First-principles data

orthorhombic CaPt2Ga4 (space group Pnma)
functional: r²SCAN
energy above hull: 10 meV/atom
cohesive energy: 4.31 eV/atom
states at Fermi level: 0.37 per eV per atom
unenhanced Sommerfeld coefficient: 6.09 mJ/(mol K²)
density: 9.61 g/cm³
formation energy with spin-orbit coupling: -0.756 eV/atom

hexagonal CaLaMg14 (space group P-6m2)
functional: r²SCAN
energy above hull: 100 meV/atom
cohesive energy: 1.85 eV/atom
states at Fermi level: 0.41 per eV per atom
unenhanced Sommerfeld coefficient: 15.5 mJ/(mol K²)
density: 2.14 g/cm³

hexagonal Hf4ZnC2S (space group P-6m2)
functional: r²SCAN
energy above hull: 51 meV/atom
cohesive energy: 6.69 eV/atom
states at Fermi level: 0.39 per eV per atom
unenhanced Sommerfeld coefficient: 7.28 mJ/(mol K²)
density: 11.11 g/cm³
formation energy with spin-orbit coupling: -1.047 eV/atom

orthorhombic ScCo2Zn (space group Cmcm)
functional: r²SCAN
energy above hull: 127 meV/atom
cohesive energy: 3.87 eV/atom
states at Fermi level: 0.52 per eV per atom
unenhanced Sommerfeld coefficient: 4.96 mJ/(mol K²)
density: 6.88 g/cm³

trigonal TiMo2NiP4 (space group P-3m1)
functional: r²SCAN
energy above hull: 21 meV/atom
cohesive energy: 5.07 eV/atom
states at Fermi level: 0.40 per eV per atom
unenhanced Sommerfeld coefficient: 7.60 mJ/(mol K²)
density: 6.21 g/cm³

Zr6Co16Ge7 (space group Fm-3m)
functional: r²SCAN
energy above hull: 37 meV/atom
cohesive energy: 5.12 eV/atom
states at Fermi level: 0.40 per eV per atom
unenhanced Sommerfeld coefficient: 27.5 mJ/(mol K²)
density: 8.56 g/cm³

orthorhombic Y3Cu2In9 (space group Immm)
functional: r²SCAN
energy above hull: 101 meV/atom
cohesive energy: 3.33 eV/atom
states at Fermi level: 0.37 per eV per atom
unenhanced Sommerfeld coefficient: 12.2 mJ/(mol K²)
density: 7.33 g/cm³

tetragonal Ca3LaZn4 (space group P4/mmm)
functional: r²SCAN
energy above hull: 14 meV/atom
cohesive energy: 2.28 eV/atom
states at Fermi level: 0.52 per eV per atom
unenhanced Sommerfeld coefficient: 9.68 mJ/(mol K²)
density: 4.33 g/cm³

MnRuAs6 (space group C2/m)
functional: r²SCAN
energy above hull: 21 meV/atom
cohesive energy: 3.60 eV/atom
states at Fermi level: 0.07 per eV per atom
unenhanced Sommerfeld coefficient: 1.36 mJ/(mol K²)
density: 6.40 g/cm³

MgMo2Rh3 (space group P4/mmm)
functional: r²SCAN
energy above hull: 38 meV/atom
cohesive energy: 5.15 eV/atom
states at Fermi level: 0.60 per eV per atom
unenhanced Sommerfeld coefficient: 8.46 mJ/(mol K²)
density: 9.94 g/cm³

rhombohedral Sc3MgRu4 (space group R-3m)
functional: r²SCAN
energy above hull: 88 meV/atom
cohesive energy: 5.24 eV/atom
states at Fermi level: 0.86 per eV per atom
unenhanced Sommerfeld coefficient: 16.16 mJ/(mol K²)
density: 7.33 g/cm³

rhombohedral Cs3Be2F8 (space group R-3m)
functional: r²SCAN
energy above hull: 48 meV/atom
cohesive energy: 4.32 eV/atom
states at Fermi level: 0.97 per eV per atom
unenhanced Sommerfeld coefficient: 29.8 mJ/(mol K²)
density: 3.98 g/cm³

CsCu3MnSe4 (space group P21/m)
functional: r²SCAN
energy above hull: 28 meV/atom
cohesive energy: 3.47 eV/atom
states at Fermi level: 0.32 per eV per atom
unenhanced Sommerfeld coefficient: 6.75 mJ/(mol K²)
density: 5.23 g/cm³

orthorhombic Ti2PtSi2 (space group Immm)
functional: r²SCAN
energy above hull: 83 meV/atom
cohesive energy: 5.75 eV/atom
states at Fermi level: 0.65 per eV per atom
unenhanced Sommerfeld coefficient: 7.70 mJ/(mol K²)
density: 7.71 g/cm³
formation energy with spin-orbit coupling: -0.873 eV/atom

tetragonal Y2NbIr4Si3 (space group P-4m2)
functional: r²SCAN
energy above hull: 7 meV/atom
cohesive energy: 6.78 eV/atom
states at Fermi level: 0.57 per eV per atom
unenhanced Sommerfeld coefficient: 13.4 mJ/(mol K²)
density: 10.78 g/cm³
formation energy with spin-orbit coupling: -1.059 eV/atom

orthorhombic Ti2Nb3Zn3 (space group Pmmm)
functional: r²SCAN
energy above hull: 61 meV/atom
cohesive energy: 4.25 eV/atom
states at Fermi level: 0.65 per eV per atom
unenhanced Sommerfeld coefficient: 12.16 mJ/(mol K²)
density: 7.34 g/cm³